SiGe (Ge content 71.875%)/SiSn (Sn content 9.375%) interface, pseudomorphic on Ge(001) | HSE06 + spin-orbit coupling | CBO (second layer relative to the first layer) -0.468 eV | computed band gap E_g of the first layer 0.774 eV
monoclinic Cs2SrMg2S4 [C2/m, No. 12] | MACE-MPA-0+D3(BJ) (machine-learned potential) | lowest zone-centre optic mode frequency (negative when imaginary) 40.60 1/cm